First-principles data

r²SCAN+rVV10 run on GeIrS₄ [C2/m, No. 12] finished: centroid of the occupied S 3p PDOS (E_F = 0) = -3.09 eV
r²SCAN+rVV10 run on PdIn₆Bi₂ [P6̄2m, No. 189] finished: centroid of the occupied Bi 6s PDOS (E_F = 0) = -10.76 eV, number of electrons in occupied 6p states per Bi atom = 3.1, centroid of the occupied Bi 6p PDOS (E_F = 0) = -3.00 eV